formula	symmetry	method	remark	result
Na3AsS4 (sodium tetrathioarsenate)	Pmn21	DFT (PBEsol)	-	unit cell volume (16 atoms) 430.5 Å³
BiSrO2Cl	I41/amd	r2SCAN+rVV10	-	unit cell volume 781.2 Å³; number of formula units Z 8; volume per atom 19.53 Å³
ZrTi2Fe3	P4/mmm	DFT (PBEsol)	-	unit cell volume 80.11 Å³; number of atoms in the cell 6
CdAg2O4	I41/a	DFT (PBEsol)	-	unit cell volume 343.1 Å³; number of formula units Z 4
Al4CuRu3	Cmmm	DFT (PBEsol)	-	unit cell volume (16 atoms) 210.8 Å³
Ti4ScC4O	P4/nmm	DFT (r2SCAN)	-	unit cell volume (Z = 2) 208.6 Å³; volume per atom 10.43 Å³
Al2S3 (dialuminum trisulfide)	Cmc21	r2SCAN+rVV10	-	unit cell volume 389.9 Å³; number of formula units Z 4
AlSc2N3	Immm	SevenNet-l3i5+D3(BJ) (machine-learned potential)	-	unit cell volume 124.2 Å³; number of atoms in the cell 12; volume per atom 10.35 Å³
LiF (lithium fluoride)	I4/mmm	rev-vdW-DF2	doubtful	unit cell volume (Z = 4) 85.49 Å³
CsKO2H2	I4/mcm	r2SCAN+rVV10	-	unit cell volume (24 atoms) 390.2 Å³; volume per atom 16.26 Å³
Ti2ZrHfSi4	Pmmm	DFT (r2SCAN)	-	unit cell volume 129.3 Å³; number of formula units Z 1
Mo2TiCN2	Cm	SevenNet-l3i5 (machine-learned potential)	-	unit cell volume 122.7 Å³; number of atoms in the cell 12